Task: estimate the DFT (r2SCAN) result for Sn2HfSc3C2 (No. 156).
Answer: single-crystal elastic constant C11 225 GPa, single-crystal elastic constant C12 61.3 GPa, single-crystal elastic constant C13 53.0 GPa, single-crystal elastic constant C33 217 GPa, single-crystal elastic constant C44 69.3 GPa and single-crystal elastic constant C14 -3.4 GPa

Q: What does DFT (r2SCAN) give for HgAg4Si2S7 (No. 9)?
A: The single-crystal elastic constant C11 is 82.5 GPa, the single-crystal elastic constant C12 is 41.1 GPa, the single-crystal elastic constant C13 is 48.6 GPa, the single-crystal elastic constant C22 is 66.1 GPa, the single-crystal elastic constant C23 is 41.0 GPa and the single-crystal elastic constant C33 is 78.4 GPa.

Task: estimate the DFT (r2SCAN) result for BaRhIn (C2/m).
Answer: single-crystal elastic constant C46 5.3 GPa

Task: estimate the DFT (r2SCAN) result for AgPd4Fe (No. 47).
Answer: single-crystal elastic constant C11 215 GPa, single-crystal elastic constant C12 158 GPa, single-crystal elastic constant C13 109 GPa, single-crystal elastic constant C22 195 GPa, single-crystal elastic constant C23 156 GPa and single-crystal elastic constant C33 226 GPa

Task: estimate the DFT (r2SCAN) result for InCaN (No. 129).
Answer: single-crystal elastic constant C11 128 GPa, single-crystal elastic constant C12 38.3 GPa, single-crystal elastic constant C13 47.2 GPa, single-crystal elastic constant C33 181 GPa, single-crystal elastic constant C44 57.9 GPa and single-crystal elastic constant C66 34.8 GPa

Q: What does DFT (r2SCAN) give for Ta2ThO7 (No. 12)?
A: The single-crystal elastic constant C46 is -32.6 GPa.

Task: estimate the DFT (r2SCAN) result for In4TiSc3 (No. 123).
Answer: single-crystal elastic constant C11 132 GPa, single-crystal elastic constant C12 43.6 GPa, single-crystal elastic constant C13 53.5 GPa, single-crystal elastic constant C33 129 GPa, single-crystal elastic constant C44 64.5 GPa and single-crystal elastic constant C66 46.0 GPa

Task: estimate the DFT (r2SCAN) result for Rh2Se3 (No. 60).
Answer: single-crystal elastic constant C11 240 GPa, single-crystal elastic constant C12 74.6 GPa, single-crystal elastic constant C13 71.4 GPa, single-crystal elastic constant C22 224 GPa, single-crystal elastic constant C23 115 GPa and single-crystal elastic constant C33 220 GPa

Q: What does r2SCAN+U and HSE06 give for GaCo5S8 (No. 216)?
A: The single-crystal elastic constant C11 is 162 GPa, the single-crystal elastic constant C12 is 86.2 GPa and the single-crystal elastic constant C44 is 66.3 GPa.

Task: estimate the DFT (r2SCAN) result for Zn2ScY3 (No. 26).
Answer: single-crystal elastic constant C44 32.6 GPa, single-crystal elastic constant C55 44.8 GPa and single-crystal elastic constant C66 36.8 GPa

Q: What does DFT (r2SCAN) give for Ba2SrCaRh (P4/mmm)?
A: The single-crystal elastic constant C11 is 35.5 GPa, the single-crystal elastic constant C12 is 10.7 GPa, the single-crystal elastic constant C13 is 12.7 GPa, the single-crystal elastic constant C33 is 35.0 GPa, the single-crystal elastic constant C44 is 12.0 GPa and the single-crystal elastic constant C66 is 9.8 GPa.

Task: estimate the r2SCAN+U result for TiCr2ZnO6 (No. 146).
Answer: single-crystal elastic constant C15 -4.5 GPa

Task: estimate the r2SCAN+U result for Sr2Mn(OH)6 (P21/c).
Answer: single-crystal elastic constant C44 36.6 GPa, single-crystal elastic constant C55 30.3 GPa, single-crystal elastic constant C66 31.9 GPa, single-crystal elastic constant C15 -3.7 GPa, single-crystal elastic constant C25 -4.2 GPa and single-crystal elastic constant C35 -3.2 GPa

Task: estimate the r2SCAN+rVV10 result for C3H4BrCdN3S (P21/c).
Answer: single-crystal elastic constant C46 1.7 GPa

Task: estimate the DFT (r2SCAN) result for Ir5NiNb2 (No. 38).
Answer: single-crystal elastic constant C11 603 GPa, single-crystal elastic constant C12 179 GPa, single-crystal elastic constant C13 198 GPa, single-crystal elastic constant C22 568 GPa, single-crystal elastic constant C23 194 GPa and single-crystal elastic constant C33 545 GPa

Task: estimate the r2SCAN+rVV10 result for C22H26Cd2N8O18 (No. 2).
Answer: single-crystal elastic constant C45 2.5 GPa, single-crystal elastic constant C46 -4.4 GPa and single-crystal elastic constant C56 -0.9 GPa